* orthorhombic Nb2O2(SO4)3 in Pna2_1, substitutional chlorine on the oxygen site (ClO), crystallographic site 4a located at 0.12, 0.65, 0.23: r2SCAN with HSE06 band edges (remark: further charges may be stable) PL FWHM (300 K, hole capture, initial charge 0) 0.69 eV
* tetragonal Sc2TeO6 in P4_2/mnm, scandium-on-tellurium antisite (ScTe): r2SCAN with HSE06 band edges spectral width of the emission at room temperature (e⁻ capture, initial q = -2) 0.70 eV
* monoclinic YWN3 in P2_1/m, vacant nitrogen site (VN), on the 2e position, fractional coordinates 0.56, 0.25, 0.66: r2SCAN with HSE06 band edges (remark: further charges may be stable) PL FWHM (300 K, hole capture, initial charge +2) 0.54 eV
* pseudowollastonite-type SrSiO3, substitutional lithium on the strontium site (LiSr), Wyck. 8f, x/a = 0.09, y/b = 0.24, z/c = 0.5: r2SCAN with HSE06 band edges (remark: further charges may be stable) spectral width of the emission at room temperature (e⁻ capture, initial q = 0) 0.79 eV
* α-Al2O3, substitutional titanium on the aluminum site (TiAl): r2SCAN with HSE06 band edges PL FWHM (300 K, hole capture, initial charge 0) 0.79 eV
* monoclinic Hg2P2Se6 in C2/c, substitutional iodine on the selenium site (ISe), Wyck. 8f, x/a = 0.21, y/b = 0.11, z/c = 0.16: r2SCAN+rVV10 with HSE06 band edges (remark: further charges may be stable) PL FWHM (300 K, hole capture, initial charge -1) 0.41 eV
* tetragonal K5AgO2S in P4/mmm, substitutional fluorine on the oxygen site (FO): r2SCAN+rVV10 with HSE06 band edges PL FWHM (300 K, hole capture, initial charge 0) 0.45 eV
* monoclinic GaVO4 in C2/m, vacant gallium site (Va_Ga): r2SCAN with HSE06 band edges (remark: further charges may be stable) spectral width of the emission at room temperature (e⁻ capture, initial q = +1) 0.69 eV
* BaNbSbO6 in P-31c, Cr on Nb's site: r2SCAN with HSE06 band edges PL FWHM (300 K, hole capture, initial charge -1) 0.61 eV
* cubic Al8SbAs7 in F-43m, vacant antimony site (VSb): r2SCAN with HSE06 band edges (remark: further charges may be stable) PL FWHM (300 K, hole capture, initial charge 0) 0.31 eV
* trigonal SrGeTeO6 in P312, native oxygen interstitial (O_i): r2SCAN with HSE06 band edges spectral width of the emission at room temperature (e⁻ capture, initial q = +1) 0.86 eV
* orthorhombic BaB2Se4 in Cccm, vacant selenium site (VSe), 8k site at (0.25, 0.25, 0.14): r2SCAN+rVV10 with HSE06 band edges (remark: further charges may be stable) spectral width of the emission at room temperature (e⁻ capture, initial q = +2) 0.40 eV
* tetragonal NdBi2O4I in P4/mmm, bismuth-on-neodymium antisite (BiNd): r2SCAN with HSE06 band edges (remark: further charges may be stable) spectral width of the emission at room temperature (e⁻ capture, initial q = +1) 0.49 eV
* monoclinic Sr3ScP3 in P2_1/c, vacant strontium site (VSr), on the 4e position, fractional coordinates 0.31, 0.74, 0.79: r2SCAN+rVV10 with HSE06 band edges (remark: further charges may be stable) spectral width of the emission at room temperature (e⁻ capture, initial q = -1) 0.35 eV
* Na2Sb4O7 in C2/c, Mg on Na's site: r2SCAN with HSE06 band edges PL FWHM (300 K, hole capture, initial charge 0) 0.74 eV
* TiZrPb2O6 in #160, substitutional cerium on the lead site, 3a site at (0, 0, 0.5): r2SCAN with HSE06 band edges (remark: further charges may be stable) spectral width of the emission at room temperature (e⁻ capture, initial q = +2) 0.57 eV
* tetragonal Mg2TeSe in I-42d, substitutional fluorine on the selenium site (FSe): r2SCAN+rVV10 with HSE06 band edges PL FWHM (300 K, hole capture, initial charge 0) 0.61 eV
* diamond (C), substitutional platinum (PtC): r2SCAN with HSE06 band edges spectral width of the emission at room temperature (e⁻ capture, initial q = +1) 0.39 eV
* Cu6TaNbSe8 in #216, copper-site praseodymium: r2SCAN with HSE06 band edges (remark: further charges may be stable) spectral width of the emission at room temperature (e⁻ capture, initial q = +2) 0.23 eV
* InAl7N8 in Cm, Mg on In's site: DD-RSH-CAM (remark: further charges may be stable) spectral width of the emission at room temperature (e⁻ capture, initial q = 0) 0.62 eV
* InGaAs2 in I-42d, O on As's site: r2SCAN+rVV10 with HSE06 band edges (remark: further charges may be stable) PL FWHM (300 K, hole capture, initial charge -1) 0.28 eV
* tetragonal CdBeTe2 in I-42d, substitutional indium on the cadmium site (InCd): r2SCAN+rVV10 with HSE06 band edges PL FWHM (300 K, hole capture, initial charge 0) 0.33 eV
* InNbO4 in P2/c, In on Nb's site: r2SCAN with HSE06 band edges (remark: further charges may be stable) spectral width of the emission at room temperature (e⁻ capture, initial q = -1) 0.60 eV
* cassiterite (SnO2), substitutional nitrogen on the oxygen site (NO): r2SCAN with HSE06 band edges (remark: further charges may be stable) PL FWHM (300 K, hole capture, initial charge -1) 0.58 eV
* cubic ZnBe3Te4 in P-43m, substitutional chromium on the zinc site (CrZn): r2SCAN with HSE06 band edges PL FWHM (300 K, hole capture, initial charge -1) 0.22 eV
* CaPdP2O7 in Imma, C on O's site, site 16j at 0.22 0.14 0.44: r2SCAN with HSE06 band edges (remark: further charges may be stable) PL FWHM (300 K, hole capture, initial charge -1) 0.59 eV
* ZnRhF5 in C2/c, O on F's site, site 4e at 0 0.12 0.25: r2SCAN with HSE06 band edges (remark: further charges may be stable) PL FWHM (300 K, hole capture, initial charge -1) 0.52 eV
* cubic Li3TlTiS4 in P-43m, substitutional fluorine on the sulfur site (FS): r2SCAN+rVV10 with HSE06 band edges PL FWHM (300 K, hole capture, initial charge 0) 0.42 eV
* Sr2BiV3O11 in P-1, O vacancy, site 2i at 0.47 0.66 0.41: r2SCAN with HSE06 band edges (remark: further charges may be stable) PL FWHM (300 K, hole capture, initial charge +1) 0.73 eV
* Mg3Al2Si3O12 garnet, magnesium-on-aluminum antisite (MgAl): r2SCAN with HSE06 band edges (remark: further charges may be stable) spectral width of the emission at room temperature (e⁻ capture, initial q = 0) 0.99 eV
* double perovskite Sr2NdTaO6, strontium-on-neodymium antisite (SrNd): r2SCAN with HSE06 band edges spectral width of the emission at room temperature (e⁻ capture, initial q = 0) 0.71 eV
* triclinic BiZn2VO6 in P-1, substitutional terbium on the bismuth site (Tb_Bi): r2SCAN with HSE06 band edges spectral width of the emission at room temperature (e⁻ capture, initial q = +1) 0.54 eV